r2SCAN meta-GGA predicts that Zn4KSbO7 (P63mc, No. 186) (at 300 K) has a lattice thermal conductivity along the a axis of 4.8 W/(m·K), a lattice thermal conductivity along [010] of 4.8 W/(m·K) and a κL along c of 4.5 W/(m·K).
r2SCAN meta-GGA predicts that ZnPdMg2Ba (P4/mmm, No. 123) has a Vzz(Zn) of -10.8 ×10²¹ V/m², a (Vxx − Vyy)/Vzz at the Zn site of 0.00, a Zn NQCC (absolute value) of 31.8 MHz and a highest NQR transition frequency for Zn of 9.54 MHz.
MACE-MPA-0 (machine-learned potential) gives Ni replacing Fe (Ni_Fe) (site 4 of 4) in Fe8Mo3Nb (P3m1, No. 156) (1 in 24) an energy of substitution of 0.00 eV.
r2SCAN meta-GGA predicts that InAu5Si (P4/mmm, No. 123) has an Au 5d electron count per atom (filled states) of 9.7, a centre of gravity of the occupied Au 5d states with respect to the Fermi energy of -5.03 eV, an In 5s electron count per atom (filled states) of 1.4, a centre of gravity of the occupied In 5s states with respect to the Fermi energy of -6.29 eV, an In 5p electron count per atom (filled states) of 2.5 and a centre of gravity of the occupied In 5p states with respect to the Fermi energy of -4.10 eV.
OFR2 gives Ga2CuAuLa (P4/nmm, No. 129) a D(E) averaged from about 0.2 eV below to about 0.2 eV above EF of 0.568 states/eV per atom.
r2SCAN meta-GGA predicts that Gd3SbO3 (C2/m, No. 12) has a calculated electronic band gap of 0.80 eV.
r²SCAN+U predicts that cesium iron pyrophosphate (CsFeP2O7) (P21/c, No. 14) has a formation energy from the elements of -2.40 eV/atom.
r²SCAN+SOC predicts that conduction electrons in In2Ca3As4 (Pnnm, No. 58) (remark: The undoped crystal's own electrons and holes change the coefficient by 10 μV/K or more up to 10¹⁸ per cm³ at 900 K, and the second set's often at heavier doping and lower temperature too. Those values hang on the gap, and on giving electrons and holes the same relaxation time. r2SCAN usually makes a gap too narrow. HSE06 gives these bands a gap of 0.82 eV) has a thermopower S with 1e+18 carriers/cm³ at 900 K of -412 μV K⁻¹, a thermopower S with 1e+19 carriers/cm³ at 900 K of -328 μV K⁻¹, a thermopower S with 1e+20 carriers/cm³ at 900 K of -195 μV K⁻¹ and a thermopower S with 1e+21 carriers/cm³ at 900 K of -67 μV K⁻¹.
r²SCAN+rVV10 with HSE06 band edges predicts that F-43m InP (100) with a Pm-3m BaNbO3 (100) overlayer, coincidence cell 2 (remark: this method failed a lab check: a barrier's change between two metals on one substrate) has a ΦBn of 0.0787 eV and a ΦBp of 1.30 eV.
HSE06+SOC predicts that conduction electrons in titanium niobium oxide (TiNb2O7) (Cm, No. 8) has a thermopower S with 1e+18 carriers/cm³ at 900 K of -661 μV K⁻¹, a thermopower S with 1e+19 carriers/cm³ at 900 K of -462 μV K⁻¹, a thermopower S with 1e+20 carriers/cm³ at 900 K of -266 μV K⁻¹ and a thermopower S with 1e+21 carriers/cm³ at 900 K of -93 μV K⁻¹.
r²SCAN with HSE06 band edges predicts that Mg replacing Ga (Mg_Ga) in α-silver gallium oxide (R-3m, No. 166) has a (0/−1) thermodynamic transition level above the valence band edge of 0.09 eV and a (0/−1) thermodynamic transition level below the conduction band edge of 1.93 eV.
r²SCAN+rVV10 predicts that Fr2NaSbBr6 (Fm-3m) has a volume of 36.0 A^3/atom.
r2SCAN meta-GGA gives a neutral Te interstitial in WMo2VTe8 (P3m1) (36-atom cell) a total magnetic moment per cell of 3 μ_B and a largest local spin magnetic moment μ_spin of 1.334 μ_B.
HSE06 hybrid DFT gives the Ca vacancy (V_Ca) in MgCa2O3 (P-3m1, No. 164) a (−1/−2) thermodynamic transition level above the valence band edge of 0.94 eV and a (−1/−2) thermodynamic transition level below the conduction band edge of 4.79 eV.
r2SCAN meta-GGA predicts that Zn8Ag3Y3 (Immm, No. 71) has a worst-axis ρ0λ of 24.3 ×10⁻¹⁶ Ω m².
r2SCAN meta-GGA gives Zn8AuMg3 (R3m, No. 160) a formation energy from the elements of -0.16 eV/atom.
r²SCAN+rVV10 predicts that C30H18N6 (P-1) has a volume of 9.8 A^3/atom.
GGA-PBEsol predicts that GaCoFeV (P4/nmm, No. 129) (remark: doubtful) has a relative energy vs. F-43m ordering of -20.91 meV per atom.
r²SCAN+rVV10 predicts that Sc3Te3Se (I4132, No. 214) has a Sc 3d electron count per atom (filled states) of 1.8, a centre of gravity of the occupied Sc 3d states with respect to the Fermi energy of -3.15 eV, a Te 5s electron count per atom (filled states) of 1.8, a centre of gravity of the occupied Te 5s states with respect to the Fermi energy of -11.68 eV, a Te 5p electron count per atom (filled states) of 4.6 and a centre of gravity of the occupied Te 5p states with respect to the Fermi energy of -3.23 eV.
r²SCAN with HSE06 band edges gives Ca on Zn's site in Ca2ZnN2 (I4/mmm) an unpaired electron number in the q = +1 state of 1 and an unpaired electron number in the q = 0 state of 0.00.
HSE06+D3(BJ) gives TaTiCSe2 (P3m1, No. 156) a formation energy from the elements of -1.03 eV/atom.
r2SCAN meta-GGA gives SnAlO3 (P-31m, No. 162) (at 300 K) a lattice thermal conductivity along the a axis of 25 W/(m·K), a lattice thermal conductivity along [010] of 25 W/(m·K) and a κL along c of 15 W/(m·K).
HSE06+SOC gives HgZn3Se4 (Pmn21) an intrinsic thermopower at 900 K of -677 μV K⁻¹.
r2SCAN meta-GGA predicts that Ta2Li8O9 (P-1, No. 2) has an elastic constant C11 of 220 GPa, an elastic constant C12 of 59.1 GPa, an elastic constant C13 of 38.9 GPa, an elastic constant C22 of 224 GPa, an elastic constant C23 of 67.8 GPa and an elastic constant C33 of 204 GPa.